PBEsol gives a (10-10)-oriented slab of strontium magnesium hydride (Sr2MgH6) (about 9 Å thick (on the ordered crystal's own axes), with I for the outermost H) a z_max − z_min of the atomic positions of 10.64 angstrom and a nearest-neighbour distance from a substitution site to the rest of the slab of 3.141 angstrom.